Calculated properties

DFT (r2SCAN) gives AgBiW2O8 in I-4 (at 300 K) a lattice thermal conductivity κL of an individual 100 nm crystallite along the a axis of 1.1 W/(m K), a grain-interior phonon thermal conductivity parallel to b at 100 nm grain size of 1.1 W/(m K) and a phonon thermal conductivity in the c direction inside one 100 nm grain of 0.98 W/(m K).
r²SCAN+rVV10 gives BaMnSiSe₄ in P2₁/m, #11 (at 300 K) a lattice thermal conductivity κL of an individual 100 nm crystallite along the a axis of 0.61 W/(m K), a grain-interior phonon thermal conductivity parallel to b at 100 nm grain size of 0.93 W/(m K) and a phonon thermal conductivity in the c direction inside one 100 nm grain of 0.59 W/(m K).
r²SCAN+rVV10 gives YAgTe₂ in P3m1, #156 (at 300 K) a lattice thermal conductivity κL of an individual 100 nm crystallite along the a axis of 0.79 W/(m K), a grain-interior phonon thermal conductivity parallel to b at 100 nm grain size of 0.79 W/(m K) and a phonon thermal conductivity in the c direction inside one 100 nm grain of 0.47 W/(m K).
DFT (r2SCAN) gives tristrontium tungstate in R3̄, #148 (at 300 K) a lattice thermal conductivity κL of an individual 100 nm crystallite along the a axis of 3.3 W/(m K), a grain-interior phonon thermal conductivity parallel to b at 100 nm grain size of 3.3 W/(m K) and a phonon thermal conductivity in the c direction inside one 100 nm grain of 2.8 W/(m K).
DFT (r2SCAN) predicts that BaHg₂O₂Cl₂ in P4/mbm, #127 (at 300 K) has a lattice thermal conductivity κL of an individual 100 nm crystallite along the a axis of 0.85 W/(m K), a grain-interior phonon thermal conductivity parallel to b at 100 nm grain size of 0.85 W/(m K) and a phonon thermal conductivity in the c direction inside one 100 nm grain of 0.90 W/(m K).
DFT (r2SCAN) gives Co₂MnSe₄ in C2/m, #12 (at 300 K) (remark: metallic, and in good metals electrons carry most of the heat; the lattice part leaves out scattering by electrons, so may be too high) a lattice thermal conductivity κL of an individual 100 nm crystallite along the a axis of 2.2 W/(m K), a grain-interior phonon thermal conductivity parallel to b at 100 nm grain size of 4.6 W/(m K) and a phonon thermal conductivity in the c direction inside one 100 nm grain of 3.2 W/(m K).
DFT (r2SCAN) predicts that Na₂ReO₃ in P6₃/mcm, #193 (at 300 K) has a lattice thermal conductivity κL of an individual 100 nm crystallite along the a axis of 2.4 W/(m K), a grain-interior phonon thermal conductivity parallel to b at 100 nm grain size of 2.4 W/(m K) and a phonon thermal conductivity in the c direction inside one 100 nm grain of 2.0 W/(m K).
r²SCAN+rVV10 predicts that NdSBr in P2₁/c, #14 (at 600 K) has a lattice thermal conductivity κL of an individual 100 nm crystallite along the a axis of 0.67 W/(m K), a grain-interior phonon thermal conductivity parallel to b at 100 nm grain size of 1.1 W/(m K) and a phonon thermal conductivity in the c direction inside one 100 nm grain of 1.0 W/(m K).
r²SCAN+rVV10 predicts that Mn₂GeSe₄ in I4̄2m, #121 (at 300 K) has a lattice thermal conductivity κL of an individual 100 nm crystallite along the a axis of 1.8 W/(m K), a grain-interior phonon thermal conductivity parallel to b at 100 nm grain size of 1.8 W/(m K) and a phonon thermal conductivity in the c direction inside one 100 nm grain of 3.3 W/(m K).
DFT (r2SCAN) predicts that AuRhO₂ in P6₃/mmc, #194 (at 600 K) has a lattice thermal conductivity κL of an individual 100 nm crystallite along the a axis of 21 W/(m K), a grain-interior phonon thermal conductivity parallel to b at 100 nm grain size of 21 W/(m K) and a phonon thermal conductivity in the c direction inside one 100 nm grain of 12 W/(m K).
DFT (r2SCAN) gives Mg2ZnO3 in Cc (at 600 K) a lattice thermal conductivity κL of an individual 100 nm crystallite along the a axis of 8.6 W/(m K), a grain-interior phonon thermal conductivity parallel to b at 100 nm grain size of 7.3 W/(m K) and a phonon thermal conductivity in the c direction inside one 100 nm grain of 9.3 W/(m K).
DFT (r2SCAN) predicts that olivine-type CaMgGeO₄ (at 600 K) has a lattice thermal conductivity κL of an individual 100 nm crystallite along the a axis of 2.1 W/(m K), a grain-interior phonon thermal conductivity parallel to b at 100 nm grain size of 3.1 W/(m K) and a phonon thermal conductivity in the c direction inside one 100 nm grain of 3.2 W/(m K).
DFT (r2SCAN) predicts that strontium sulfate in P6₄22, #181 (at 600 K) has a lattice thermal conductivity κL of an individual 100 nm crystallite along the a axis of 1.0 W/(m K) and a grain-interior phonon thermal conductivity parallel to b at 100 nm grain size of 1.0 W/(m K).
DFT (r2SCAN) predicts that SrTaAsO6 in P312 (at 300 K) has a lattice thermal conductivity κL of an individual 100 nm crystallite along the a axis of 4.4 W/(m K), a grain-interior phonon thermal conductivity parallel to b at 100 nm grain size of 4.4 W/(m K) and a phonon thermal conductivity in the c direction inside one 100 nm grain of 2.2 W/(m K).
DFT (r2SCAN) gives Y₂HfO₅ in Cmcm, #63 (at 600 K) a lattice thermal conductivity κL of an individual 100 nm crystallite along the a axis of 4.2 W/(m K), a grain-interior phonon thermal conductivity parallel to b at 100 nm grain size of 2.7 W/(m K) and a phonon thermal conductivity in the c direction inside one 100 nm grain of 3.9 W/(m K).
DFT (r2SCAN) gives KNaEuNbO₅ in P4/nmm, #129 (at 300 K) a lattice thermal conductivity κL of an individual 100 nm crystallite along the a axis of 2.6 W/(m K), a grain-interior phonon thermal conductivity parallel to b at 100 nm grain size of 2.6 W/(m K) and a phonon thermal conductivity in the c direction inside one 100 nm grain of 1.6 W/(m K).
r²SCAN+rVV10 gives Ba₂MnHfSe₅ in Cmc2₁, #36 (at 600 K) a lattice thermal conductivity κL of an individual 100 nm crystallite along the a axis of 0.95 W/(m K), a grain-interior phonon thermal conductivity parallel to b at 100 nm grain size of 0.40 W/(m K) and a phonon thermal conductivity in the c direction inside one 100 nm grain of 0.44 W/(m K).
r²SCAN+rVV10 gives CsGaS3 in P21/c (at 300 K) a lattice thermal conductivity κL of an individual 100 nm crystallite along the a axis of 0.40 W/(m K), a grain-interior phonon thermal conductivity parallel to b at 100 nm grain size of 0.40 W/(m K) and a phonon thermal conductivity in the c direction inside one 100 nm grain of 0.76 W/(m K).
DFT (r2SCAN) gives ordered Hf₀.₈₇₅Zr₀.₁₂₅O₂ in P1, #1 (at 600 K) a lattice thermal conductivity κL of an individual 100 nm crystallite along the a axis of 3.7 W/(m K), a grain-interior phonon thermal conductivity parallel to b at 100 nm grain size of 3.7 W/(m K) and a phonon thermal conductivity in the c direction inside one 100 nm grain of 3.5 W/(m K).
DFT (r2SCAN) gives YGaO3 in C2/c (at 600 K) a lattice thermal conductivity κL of an individual 100 nm crystallite along the a axis of 2.3 W/(m K), a grain-interior phonon thermal conductivity parallel to b at 100 nm grain size of 2.0 W/(m K) and a phonon thermal conductivity in the c direction inside one 100 nm grain of 3.0 W/(m K).
r²SCAN+rVV10 predicts that K4SnTe2Se2 in Pnma (at 300 K) has a lattice thermal conductivity κL of an individual 100 nm crystallite along the a axis of 0.28 W/(m K), a grain-interior phonon thermal conductivity parallel to b at 100 nm grain size of 0.41 W/(m K) and a phonon thermal conductivity in the c direction inside one 100 nm grain of 0.32 W/(m K).
DFT (r2SCAN) predicts that CaMn₂As₂ in P3̄m1, #164 (at 300 K) has a lattice thermal conductivity κL of an individual 100 nm crystallite along the a axis of 5.3 W/(m K), a grain-interior phonon thermal conductivity parallel to b at 100 nm grain size of 5.3 W/(m K) and a phonon thermal conductivity in the c direction inside one 100 nm grain of 3.4 W/(m K).
r²SCAN+U predicts that Mg₂VO₃ in P3̄m1, #164 (at 600 K) has a lattice thermal conductivity κL of an individual 100 nm crystallite along the a axis of 12 W/(m K), a grain-interior phonon thermal conductivity parallel to b at 100 nm grain size of 12 W/(m K) and a phonon thermal conductivity in the c direction inside one 100 nm grain of 7.4 W/(m K).
r²SCAN+U predicts that ramsdellite manganese dioxide (at 600 K) has a lattice thermal conductivity κL of an individual 100 nm crystallite along the a axis of 12 W/(m K), a grain-interior phonon thermal conductivity parallel to b at 100 nm grain size of 33 W/(m K) and a phonon thermal conductivity in the c direction inside one 100 nm grain of 9.0 W/(m K).
DFT (r2SCAN) predicts that Na₂ZnB₆O₁₁ in C2/c, #15 (at 300 K) has a grain-interior phonon thermal conductivity parallel to b at 100 nm grain size of 1.1 W/(m K) and a phonon thermal conductivity in the c direction inside one 100 nm grain of 1.2 W/(m K).